{"compound": "MoSe2 monolayer supported on ZrTe2", "method": "r2SCAN+rVV10", "rigid work of separation [J/m²]": 0.268, "interlayer spacing at the contact [angstrom]": 3.57, "contact work function [eV]": 5.04, "VL shift on addition of the two-dimensional layer [eV]": -0.0615}
{"compound": "Y2Mg2Cu", "space_group": "Ibam, no. 72", "method": "r2SCAN meta-GGA", "N_4d(EF) of Y in states/(eV·Y atom)": 1.26, "N_3d(EF) of Cu in states/(eV·Cu atom)": 0.059}
{"compound": "Li2ZnHfO4", "space_group": "I-4m2", "method": "r2SCAN meta-GGA", "electron effective mass m* [m_0]": 0.63}
{"compound": "PbTe", "space_group": "P63/mmc", "system": "+2.4% biaxial strain in the (11-20) plane, other dimensions held", "method": "MACE-MPA-0 (machine-learned potential)", "lowest optical phonon frequency at Γ (imaginary shown as negative) [cm^-1]": -45.76}